rVV10 gives alpha-SnSe [#62] a cell volume V (Z = 4) of 231.1 Å³ and a volume per atom of 28.89 Å³.
r2SCAN+D3(BJ) predicts that Te3As4 [#166] has a cell volume V (hexagonal axes) of 1083 Å³ and a number of atoms in the cell of 42.
PET-OMAD-S (machine-learned potential) gives SnSi2O6 [#5] a cell volume V of 255.0 Å³ and a number of atoms in the cell of 18.
PET-OMat-S (machine-learned potential) predicts that intermetallic Co4Ni3Pt2Cu [#8] has a cell volume V (Z = 2) of 241.6 Å³ and a volume per atom of 12.08 Å³.
PET-OMAD-S (machine-learned potential) gives TiV3C4 (titanium vanadium carbide) [#221] a cell volume V (8 atoms) of 71.94 Å³.
PBE gives RbZn2BO3F2 [#155] a cell volume V (hexagonal axes, Z = 3) of 482.3 Å³.
r2SCAN gives BaTaO3 (barium tantalum oxide) [#221] a cell volume V (5 atoms) of 68.71 Å³ and a volume per atom of 13.74 Å³.
PBEsol predicts that KHgN3O6 [#146] has a cell volume V (hexagonal axes) of 484.4 Å³ and a number of atoms in the cell of 33.
r2SCAN+rVV10 gives cation-ordered wurtzite Zn3WN4 a cell volume V (16 atoms) of 193.1 Å³.
r2SCAN gives Hg3ZnS2Se2 [#35] a cell volume V of 415.8 Å³ and a number of formula units Z of 2.
HISS predicts that In2Ga2BAs5 [#119] has a cell volume V (20 atoms) of 449.5 Å³ and a volume per atom of 22.47 Å³.
PBEsol predicts that intermetallic Ni5Al3 [#65] has a cell volume V of 181.0 Å³ and a number of formula units Z of 2.
r2SCAN predicts that LuCoGe [P-62m] has a cell volume V of 153.2 Å³ and a number of atoms in the cell of 9.
PBEsol predicts that NaInSe2 [R-3m] has a cell volume V (hexagonal axes) of 285.5 Å³ and a number of formula units Z of 3.
r2SCAN gives Lu2MnFeO6 [P21/c] a cell volume V of 217.8 Å³ and a number of formula units Z of 2.
r2SCAN gives intermetallic Ni3Pd4 [#12] a cell volume V of 186.2 Å³ and a number of formula units Z of 2.
SevenNet-l3i5 (machine-learned potential) predicts that Ta2VB4 [Immm] has a cell volume V (Z = 2) of 139.3 Å³ and a volume per atom of 9.952 Å³.
r2SCAN gives Sr2Mg3CdSb2Bi2 [#8] a cell volume V of 625.6 Å³, a number of atoms in the cell of 20 and a volume per atom of 31.28 Å³.
BEEF-vdW gives intermetallic Co3Pt5 [#123] a cell volume V of 114.2 Å³ and a number of atoms in the cell of 8.
optB88-vdW predicts that Cu3SiTe [#47] has a cell volume V of 91.19 Å³ and a number of formula units Z of 1.
LDA predicts that SrPdO3 [Cmcm] has a cell volume V of 234.8 Å³ and a number of formula units Z of 4.
SCAN+rVV10 predicts that CrB4 (chromium boride) [#58] has a cell volume V (10 atoms) of 72.57 Å³.
r2SCAN+rVV10 predicts that CuRe3Te4Br2 [P-1] has a cell volume V (Z = 2) of 525.4 Å³.
r2SCAN predicts that PtAuZn [I4mm] has a cell volume V of 92.00 Å³ and a number of formula units Z of 2.